DFT results

| formula | symmetry | case | method | result |
|---|---|---|---|---|
| Hf₄ZrC₅ | #87 | - | r²SCAN | volume 13 Å³ per atom |
| SrSnF₆(001) surface | #225 | 4.4 Å slab | r²SCAN | surface energy σ 0.3 J/m2 |